| compound | symmetry | method | result |
|---|---|---|---|
| ScTaO4 (scandium tantalate) | Cmc2_1 | MACE-MPA-0 (machine-learned potential) | cell volume V 312.8 Å³; number of formula units Z 4 |
| ScGe2SbSe5 | P3m1 | rev-vdW-DF2 | cell volume V (Z = 1) 217.1 Å³ |
| GaSiP | Imm2 | DFT-HSE06 | unit cell volume 243.6 Å³; number of formula units Z 4 |
| Co6LuGe6 | P6/mmm | DFT-r2SCAN | conventional cell volume (13 atoms) 170.4 Å³ |
| Zr2Hf2CN3 | R-3m | DFT-r2SCAN | unit-cell volume (hexagonal axes) 289.4 Å³; number of formula units Z 3; volume per atom 12.06 Å³ |
| NiPt6Co | P4/mmm | DFT-r2SCAN | conventional cell volume 115.0 Å³; number of formula units Z 1; volume per atom 14.37 Å³ |
| Mg2Ni5CoC2 | I4/mmm | DFT-PBEsol | cell volume V 213.6 Å³; number of formula units Z 2 |
| MgCa14Ba | Amm2 | DFT-r2SCAN | volume of the unit cell (Z = 2) 1375 Å³ |
| WTa | P2/m | PET-OMat-S (machine-learned potential) | unit-cell volume (Z = 4) 136.7 Å³ |
| Al2Au3Ag | Amm2 | EAM (force field) | conventional cell volume 208.0 Å³; number of atoms in the cell 12 |
| NiAs-type chromium antimonide | - | DFT (LDA) | cell volume (4 atoms) 75.68 Å³ |
| GdRh3B2 | P6/mmm | DFT-r2SCAN | volume of the unit cell (Z = 1) 78.90 Å³ |
| Cs2LiLaCl6 | P4/mmm | DFT-PBE | unit cell volume (Z = 1) 324.1 Å³ |
| PbIr | Cmcm | vdW-DF-cx | cell volume (8 atoms) 169.7 Å³; volume per atom 21.22 Å³ |
| Bi2SSe2 | R3m | r²SCAN+rVV10 | unit cell volume (hexagonal axes, Z = 3) 420.5 Å³ |
| CoYBC | P4/nmm | DFT-r2SCAN | unit cell volume (8 atoms) 96.96 Å³ |
| BiInRbH | R3m | DFT-HSE06 | cell volume (hexagonal axes, 12 atoms) 390.6 Å³; volume per atom 32.55 Å³ |
| Ga2InAg3Pd3Pt3 | Cmm2 | BEEF-vdW | unit cell volume 400.9 Å³; number of atoms in the cell 24 |
| RuPdSi4 | R-3m | PET-OMat-S (machine-learned potential) | unit-cell volume (hexagonal axes, Z = 3) 281.8 Å³ |
| face-centered cubic lanthanum | - | DFT-PBE | conventional cell volume (4 atoms) 147.1 Å³ |
| CuIr3Sr2 | R-3m | PET-OMat-S (machine-learned potential) | conventional cell volume (hexagonal axes) 343.7 Å³; number of atoms in the cell 18 |
| AcRb2F5 | Cmcm | DFT-r2SCAN | unit cell volume (Z = 4) 633.3 Å³ |
| Ti2O3 (titanium(III) oxide) | Immm | r²SCAN+U | cell volume V 112.7 Å³; number of atoms in the cell 10 |
| Pb5Sr3O8 | Cm | DFT-HSE06 | cell volume (32 atoms) 587.1 Å³ |